We ran HSE06+D3 on 1T-platinum disulfide (space group P-3m1) (remark: doubtful) and found that its hole effective mass (harmonic mean over directions) is 1.197 m₀.